{"formula": "trigonal CsCu3S2", "sg": "P-3m1", "xc": "r2SCAN+rVV10", "unit-cell volume [Å³]": 157.1, "number of formula units Z": 1, "volume per atom [Å³]": 26.18}
{"formula": "tetragonal Cu2ZnHfS4", "sg": "I-42m", "xc": "PBEsol", "unit cell volume (Z = 2) [Å³]": 307.2}
{"formula": "tetragonal CaIrPtGa2", "sg": "P4/nmm", "xc": "r²SCAN", "unit cell volume (Z = 2) [Å³]": 185.0}
{"formula": "rock-salt hafnium carbide", "sg": "Fm-3m", "xc": "r²SCAN", "unit cell volume (Z = 4) [Å³]": 99.50, "volume per atom [Å³]": 12.44}
{"formula": "NiAs-type IrSn", "sg": "P63/mmc", "xc": "MS1", "volume of the unit cell (Z = 2) [Å³]": 76.28, "volume per atom [Å³]": 19.07}
{"formula": "monoclinic ordered W0.5Mo0.5S1.75Se0.25", "sg": "Pm", "xc": "GFN1-xTB (tight binding)", "remark": "doubtful: it relaxed to a cell whose proportions differ from the given one's by over 8%", "unit-cell volume (12 atoms) [Å³]": 210.3}
{"formula": "La2Zr2O7", "sg": "Fd-3m", "xc": "r2SCAN+rVV10", "volume of the conventional unit cell (88 atoms) [Å³]": 1255, "volume per atom [Å³]": 14.26}
{"formula": "Cs2PbCl2I2", "sg": "I4/mmm", "xc": "PET-OMAD-S (machine-learned potential)", "conventional cell volume [Å³]": 597.0, "number of atoms in the cell": 14}
{"formula": "rock-salt zinc sulfide", "xc": "PBEsol", "unit-cell volume [Å³]": 126.6, "number of formula units Z": 4}
{"formula": "zinc-blende boron arsenide", "xc": "r2SCANh", "unit cell volume (Z = 4) [Å³]": 108.8}
{"formula": "tetragonal LaGdCuO4", "sg": "I4mm", "xc": "PBEsol", "cell volume [Å³]": 185.2, "number of formula units Z": 2}
{"formula": "CdMg3S3Se", "sg": "R3m", "xc": "HSE06", "volume of the conventional unit cell (hexagonal axes) [Å³]": 582.5, "number of formula units Z": 3}